Simulation summary

We ran r2SCAN on the (21-30) surface of MgZn7O8 (P3m1) (ending in Zn2O2 over Zn2O2 and Zn2O2 and, on the other side, ending in MgZnO2 over Zn2O2) and found that its mean E_surf is 1.21 J/m^2 and its mean surface stress (f_xx + f_yy)/2 (tension positive) is -0.8 N/m.